{"formula": "Ho₄H₉", "sg": "No. 139", "xc": "r²SCAN", "volume of the conventional unit cell [Å³]": 269.1, "number of atoms in the cell": 26}